Computed values

| Formula | Space group | Functional | Remark | Result |
|---|---|---|---|---|
| intermetallic Ta2Cu | Fmmm, No. 69 | PET-OMat-S (machine-learned potential) | - | volume of the unit cell 194.9 Å³; number of formula units Z 4 |
| hafnium zirconium titanium oxide (Hf2ZrTiO8) | Cmm2, No. 35 | PET-OMAD-S (machine-learned potential) | - | volume of the unit cell 286.2 Å³; number of formula units Z 2 |
| SnPb3Se3Te | R3m, No. 160 | HSE | - | volume of the unit cell (hexagonal axes) 808.1 Å³; number of atoms in the cell 24 |
| Ga2Al2AsSb3 | Cm | r²SCAN | - | volume of the unit cell 439.5 Å³; number of atoms in the cell 16; volume per atom 27.47 Å³ |
| ordered Sc0.5Al0.5N | P4/nmm, No. 129 | r²SCAN | - | volume of the unit cell 80.12 Å³; number of atoms in the cell 8 |
| lithium iron oxide (Li5Fe3O8) | C222, No. 21 | r2SCAN+U | - | volume of the unit cell (32 atoms) 273.9 Å³; volume per atom 8.560 Å³ |
| Pt15TcS16 | C2/m | r2SCANh | - | volume of the unit cell (Z = 2) 1100 Å³ |
| HfNbO4 | R-3m | GGA-PBEsol | - | volume of the unit cell (hexagonal axes, 18 atoms) 185.9 Å³ |
| LuYAl2O6 | P4/mmm | SevenNet-l3i5 (machine-learned potential) | - | volume of the unit cell (10 atoms) 101.1 Å³ |
| potassium palladium boride (KPd4B4) | I4/m, No. 87 | GGA-PBE | - | volume of the unit cell 249.8 Å³; number of formula units Z 2 |
| Y2NCl3 | P21/m, No. 11 | HSE | - | volume of the unit cell (Z = 2) 269.8 Å³ |
| intermetallic CaGa2 | P63/mmc, No. 194 | GGA-PBE | - | volume of the unit cell 129.5 Å³; number of formula units Z 2 |
| intermetallic MoCr4Ru | F-43m, No. 216 | r²SCAN | - | volume of the unit cell (Z = 4) 300.0 Å³ |
| ReFeB2 | Amm2 | r²SCAN | - | volume of the unit cell (Z = 2) 72.88 Å³; volume per atom 9.110 Å³ |
| Be2Si2PSb3 | C2 | r²SCAN | - | volume of the unit cell 357.5 Å³; number of formula units Z 2 |
| ScSi3N5 | P21/m | r²SCAN | - | volume of the unit cell 779.0 Å³; number of atoms in the cell 72 |
| Nb2VW9 | Immm | r²SCAN | - | volume of the unit cell (24 atoms) 383.1 Å³ |
| intermetallic La3Zn2Ga | P4/mmm, No. 123 | SCAN+rVV10 | - | volume of the unit cell 156.2 Å³; number of formula units Z 1 |
| RuFeTe2Se2 | P2/m | GGA-PBE | doubtful | volume of the unit cell (Z = 1) 121.1 Å³ |
| intermetallic PtAgCu | I4mm, No. 107 | SOGGA11 | - | volume of the unit cell 91.03 Å³; number of atoms in the cell 6 |
| Os2B3C | Pmn21 | GGA-PBE | - | volume of the unit cell (12 atoms) 109.5 Å³ |
| 1T-HfS2 | P-3m1, No. 164 | rev-vdW-DF2 | doubtful: two programs disagree under rev-vdW-DF2 | volume of the unit cell (3 atoms) 66.86 Å³; volume per atom 22.29 Å³ |
| Ta4Ir5Bi5 | I-4 | GGA-PBEsol | - | volume of the unit cell (28 atoms) 614.3 Å³ |
| Ga2PAs | Pmc21 | PET-OMat-S (machine-learned potential) | - | volume of the unit cell 178.3 Å³; number of formula units Z 2 |